Computed values

When LuMoO4 (lutetium molybdenum oxide) [C2/c, No. 15] is calculated with r2SCAN (remark: without scattering by spins), the κL along a at 300 K (BTE, r2SCAN) is 5.67 W/m·K, the lattice thermal cond. κ_latt ∥ b (T = 300 K, r2SCAN, Boltzmann eq.) is 4.84 W/m·K, the κL along c at 300 K (r2SCAN-BTE) is 5.74 W/m·K, the directionally averaged lattice thermal conductivity κl at 300 K for a monoisotopic composition (Peierls–Boltzmann equation, r2SCAN) is 5.53 W/m·K and the lattice thermal conductivity along the most conductive direction at 300 K (BTE, r2SCAN) is 6.05 W/m·K.
When NdTeF [P4/nmm, No. 129] is calculated with r2SCAN, the κL along a at 300 K (BTE, r2SCAN) is 3.04 W/m·K, the lattice thermal cond. κ_latt ∥ b (T = 300 K, r2SCAN, Boltzmann eq.) is 3.04 W/m·K, the κL along c at 300 K (r2SCAN-BTE) is 1.66 W/m·K, the mean free path above which phonons carry half of the heat at 300 K (Boltzmann transport, r²SCAN) is 9.9 nm, the directionally averaged lattice thermal conductivity κl at 300 K for a monoisotopic composition (Peierls–Boltzmann equation, r2SCAN) is 2.62 W/m·K and the fractional four-phonon contribution to the inverse lifetime of heat-carrying phonons at 300 K from Boltzmann transport theory at the r2SCAN level is 9.1 %.
Experimentally, As2Se3 (amorphous) has a thermal conductivity of 0.24 W/(m K). Experimentally, As2Se3 (phase not stated) has a thermal conductivity of 1.4 W/(m K) (298 K). We ran r2SCAN+rVV10 on arsenic triselenide (As2Se3) [P21/c, No. 14] and found that its κL along a at 300 K (BTE, r2SCAN) is 1.75 W/m·K, its lattice thermal cond. κ_latt ∥ b (T = 300 K, r2SCAN, Boltzmann eq.) is 0.69 W/m·K, its κL along c at 300 K (r2SCAN-BTE) is 3.17 W/m·K, its mean free path above which phonons carry half of the heat at 300 K (Boltzmann transport, r²SCAN) is 18.2 nm, its directionally averaged lattice thermal conductivity κl at 300 K for a monoisotopic composition (Peierls–Boltzmann equation, r2SCAN) is 1.93 W/m·K and its fractional four-phonon contribution to the inverse lifetime of heat-carrying phonons at 300 K from Boltzmann transport theory at the r2SCAN level is 8.6 %.
When SrTeO4 [Pbcn] is calculated with r2SCAN, the κL along a at 300 K (BTE, r2SCAN) is 3.26 W/m·K, the lattice thermal cond. κ_latt ∥ b (T = 300 K, r2SCAN, Boltzmann eq.) is 1.80 W/m·K, the κL along c at 300 K (r2SCAN-BTE) is 3.95 W/m·K, the mean free path above which phonons carry half of the heat at 300 K (Boltzmann transport, r²SCAN) is 21.2 nm, the directionally averaged lattice thermal conductivity κl at 300 K for a monoisotopic composition (Peierls–Boltzmann equation, r2SCAN) is 3.04 W/m·K and the fractional four-phonon contribution to the inverse lifetime of heat-carrying phonons at 300 K from Boltzmann transport theory at the r2SCAN level is 5.7 %.
When CaGa2P2 (calcium gallium phosphide) [P63/mmc, No. 194] is calculated with r2SCAN+rVV10, the κL along a at 300 K (BTE, r2SCAN) is 11.49 W/m·K, the lattice thermal cond. κ_latt ∥ b (T = 300 K, r2SCAN, Boltzmann eq.) is 11.49 W/m·K, the κL along c at 300 K (r2SCAN-BTE) is 8.33 W/m·K, the mean free path above which phonons carry half of the heat at 300 K (Boltzmann transport, r²SCAN) is 51.5 nm, the directionally averaged lattice thermal conductivity κl at 300 K for a monoisotopic composition (Peierls–Boltzmann equation, r2SCAN) is 10.70 W/m·K and the fractional four-phonon contribution to the inverse lifetime of heat-carrying phonons at 300 K from Boltzmann transport theory at the r2SCAN level is 4.8 %.
We ran r2SCAN on Li2ZnSnS4 [Pc] and found that its κL along a at 300 K (BTE, r2SCAN) is 8.79 W/m·K, its lattice thermal cond. κ_latt ∥ b (T = 300 K, r2SCAN, Boltzmann eq.) is 7.68 W/m·K, its κL along c at 300 K (r2SCAN-BTE) is 7.82 W/m·K, its mean free path above which phonons carry half of the heat at 300 K (Boltzmann transport, r²SCAN) is 116.4 nm, its directionally averaged lattice thermal conductivity κl at 300 K for a monoisotopic composition (Peierls–Boltzmann equation, r2SCAN) is 8.05 W/m·K and its fractional four-phonon contribution to the inverse lifetime of heat-carrying phonons at 300 K from Boltzmann transport theory at the r2SCAN level is 10.8 %.
We ran r2SCAN on lithium calcium germanate (Li2CaGeO4) [I-42m, No. 121] and found that its κL along a at 300 K (BTE, r2SCAN) is 8.68 W/m·K, its lattice thermal cond. κ_latt ∥ b (T = 300 K, r2SCAN, Boltzmann eq.) is 8.68 W/m·K, its κL along c at 300 K (r2SCAN-BTE) is 5.65 W/m·K, its mean free path above which phonons carry half of the heat at 300 K (Boltzmann transport, r²SCAN) is 21.9 nm, its directionally averaged lattice thermal conductivity κl at 300 K for a monoisotopic composition (Peierls–Boltzmann equation, r2SCAN) is 7.83 W/m·K and its fractional four-phonon contribution to the inverse lifetime of heat-carrying phonons at 300 K from Boltzmann transport theory at the r2SCAN level is 13.0 %.
We ran r2SCAN on Ga4GeS4 [Pa-3, No. 205] and found that its κL along a at 300 K (BTE, r2SCAN) is 8.79 W/m·K, its lattice thermal cond. κ_latt ∥ b (T = 300 K, r2SCAN, Boltzmann eq.) is 8.79 W/m·K, its κL along c at 300 K (r2SCAN-BTE) is 8.79 W/m·K, its mean free path above which phonons carry half of the heat at 300 K (Boltzmann transport, r²SCAN) is 332.8 nm, its directionally averaged lattice thermal conductivity κl at 300 K for a monoisotopic composition (Peierls–Boltzmann equation, r2SCAN) is 8.89 W/m·K and its fractional four-phonon contribution to the inverse lifetime of heat-carrying phonons at 300 K from Boltzmann transport theory at the r2SCAN level is 3.8 %.